Simulation summary

Q: What does r2SCAN+rVV10 give for AgInSnS4 in I-4?
A: The unit cell volume (14 atoms) is 354.5 Å³ and the volume per atom is 25.32 Å³.

Q: What does r2SCAN+U+rVV10 give for Mn2CrI6 in No. 58?
A: The unit cell volume is 606.8 Å³ and the number of formula units Z is 2.

Q: What does MACE-MPA-0 (machine-learned potential) give for vacancy-ordered double perovskite cesium tin(IV) chloride in No. 225?
A: The unit cell volume is 1247 Å³, the number of formula units Z is 4 and the volume per atom is 34.63 Å³.

Task: estimate the HSEsol result for CdO (cadmium(II) oxide) in No. 160.
Answer: unit cell volume (hexagonal axes) 379.3 Å³ and number of formula units Z 12

Q: What does OFR2 give for NbWB2 in No. 38?
A: The unit cell volume (8 atoms) is 86.06 Å³ and the volume per atom is 10.76 Å³.

Task: estimate the r²SCAN result for V2RhPd6 in No. 12.
Answer: unit cell volume (Z = 2) 259.6 Å³ and volume per atom 14.42 Å³

Q: What does r²SCAN give for ZrMo2C in Cmmm?
A: The unit cell volume is 119.8 Å³ and the number of formula units Z is 2.

Q: What does PBEsol give for TaSTe in F-43m?
A: The unit cell volume (Z = 16) is 1138 Å³.

Task: estimate the r2SCAN+rVV10 result for KMnPuTe3 in P21/m.
Answer: unit cell volume 423.4 Å³ and number of formula units Z 2

Q: What does LAK give for AgAlS2 (silver aluminium sulfide) in No. 160?
A: The unit cell volume (hexagonal axes, Z = 3) is 229.0 Å³ and the volume per atom is 19.09 Å³.

Q: What does PET-OMAD-S (machine-learned potential) give for LaCuOTe (lanthanum copper oxytelluride) in No. 129?
A: The unit cell volume (Z = 2) is 156.8 Å³.

Q: What does MACE-MPA-0 (machine-learned potential) give for LiCuBi2O6 in No. 155?
A: The unit cell volume (hexagonal axes) is 400.0 Å³ and the number of atoms in the cell is 30.